r²SCAN gives CdLa (space group R$\bar{3}$m, no. 166) a volume of the conventional unit cell (hexagonal axes) of 181.8 Å³ and a number of formula units Z of 3.

MACE-MPA-0 (machine-learned potential) predicts that Ru$_{2}$PbBaO$_{6}$ (space group P3m1, no. 156) has a volume of the conventional unit cell (Z = 1) of 154.8 Å³ and a volume per atom of 15.48 Å³.

HSE06 predicts that SnZnCu$_{2}$SeS$_{3}$ (space group P1, no. 1) has a volume of the conventional unit cell of 167.8 Å³ and a number of formula units Z of 1.

MS-B86bl gives ZrIrZnIn (space group F-43m) a volume of the conventional unit cell (Z = 4) of 277.1 Å³.

r²SCAN predicts that Ba3Ce4O9 (space group R3) has a volume of the conventional unit cell (hexagonal axes, Z = 3) of 911.0 Å³.

PBE+D3(BJ) gives Cd$_{2}$SSe (space group R$\bar{3}$m, no. 166) a volume of the conventional unit cell (hexagonal axes) of 253.9 Å³, a number of formula units Z of 3 and a volume per atom of 21.16 Å³.

PBEsol predicts that BeTa (space group Cmcm, no. 63) has a volume of the conventional unit cell of 102.6 Å³ and a number of formula units Z of 4.

PBE0 predicts that Sc$_{2}$Be$_{3}$F$_{12}$ (space group Pbcn, no. 60) has a volume of the conventional unit cell (Z = 4) of 993.5 Å³.

r²SCAN gives TiCeNa$_{2}$Se$_{4}$ (space group P2/m, no. 10) a volume of the conventional unit cell of 199.4 Å³ and a number of atoms in the cell of 8.

r2SCAN+rVV10 predicts that (UO$_{2}$)$_{2}$(C$_{2}$O$_{4}$)(OH)$_{2}$·2H$_{2}$O (space group P$\bar{1}$, no. 2) has a volume of the conventional unit cell of 251.2 Å³ and a number of formula units Z of 1.

PET-MAD-S 1.6+D3(BJ) (machine-learned potential) predicts that Sb2STeSe (space group P2/m) has a volume of the conventional unit cell of 281.1 Å³ and a number of atoms in the cell of 10.

HSE06 predicts that In$_{2}$Sr$_{3}$As$_{4}$ (space group C2/m, no. 12) has a volume of the conventional unit cell (18 atoms) of 549.6 Å³.

PBE predicts that LiKO (space group P6$_{3}$/mmc, no. 194) has a volume of the conventional unit cell of 85.78 Å³ and a number of formula units Z of 2.

PBEsol predicts that Ir$_{3}$Mn$_{3}$Mo$_{3}$Si$_{2}$Ge (space group Imm2, no. 44) has a volume of the conventional unit cell (Z = 2) of 318.4 Å³.

PET-OMAD-S (machine-learned potential) gives Mg2GeSiN4 (space group Pmn21) a volume of the conventional unit cell (16 atoms) of 179.1 Å³.

PBE gives L12 GaPt$_{3}$ a volume of the conventional unit cell (Z = 1) of 61.28 Å³.

CHGNet 0.3.0 (machine-learned potential) gives PbFeSr$_{2}$O$_{6}$ (space group I4/m, no. 87) (remark: not the ground state) a volume of the conventional unit cell (Z = 2) of 275.3 Å³.

WC gives calcite-type scandium borate a volume of the conventional unit cell (hexagonal axes) of 298.0 Å³, a number of atoms in the cell of 30 and a volume per atom of 9.933 Å³.

PBE gives SnZnCdO$_{4}$ (space group Pmma, no. 51) a volume of the conventional unit cell (Z = 2) of 186.1 Å³ and a volume per atom of 13.29 Å³.

r²SCAN predicts that Be$_{9}$SrO$_{10}$ (space group P3, no. 143) has a volume of the conventional unit cell of 177.6 Å³ and a number of formula units Z of 1.

PBEsol gives ordered AgAuSe$_{0.5}$S$_{0.5}$ (space group Pm, no. 6) a volume of the conventional unit cell (6 atoms) of 136.6 Å³ and a volume per atom of 22.77 Å³.

r²SCAN predicts that Hf$_{12}$N$_{13}$ (space group R$\bar{3}$, no. 148) has a volume of the conventional unit cell (hexagonal axes) of 894.0 Å³ and a number of atoms in the cell of 75.

SOGGA11 predicts that CuIrCaSi$_{2}$ (space group I$\bar{4}$m2, no. 119) has a volume of the conventional unit cell of 172.9 Å³, a number of formula units Z of 2 and a volume per atom of 17.29 Å³.

LDA predicts that ordered W$_{0.5}$Mo$_{0.5}$Ru (space group Cmmm, no. 65) has a volume of the conventional unit cell (8 atoms) of 113.7 Å³.

PET-MAD-S 1.6+D3(BJ) (machine-learned potential) gives AsSeCl (space group P3m1) a volume of the conventional unit cell of 71.15 Å³ and a number of atoms in the cell of 3.

r²SCAN gives IrFeSrAs$_{2}$ (space group I$\bar{4}$m2, no. 119) a volume of the conventional unit cell (Z = 2) of 199.1 Å³.

PBE predicts that spinel mercury chromium selenide has a volume of the conventional unit cell of 1290 Å³, a number of formula units Z of 8 and a volume per atom of 23.03 Å³.

HSE06 predicts that Pt$_{2}$Li (space group Fd$\bar{3}$m, no. 227) has a volume of the conventional unit cell of 400.8 Å³ and a number of atoms in the cell of 24.

r²SCAN predicts that KRbSe$_{3}$ (space group Cmc2$_{1}$, no. 36) has a volume of the conventional unit cell (Z = 4) of 659.4 Å³.

PBEsol+D3(BJ) gives 2H-gallium phosphide a volume of the conventional unit cell (Z = 2) of 79.90 Å³.

r2SCAN+D4 predicts that RbC8 (space group Fddd) has a volume of the conventional unit cell (72 atoms) of 951.8 Å³.

LDA+U predicts that Cd$_{4}$SeTe$_{3}$ (space group Pmm2, no. 25) has a volume of the conventional unit cell of 252.7 Å³ and a number of formula units Z of 1.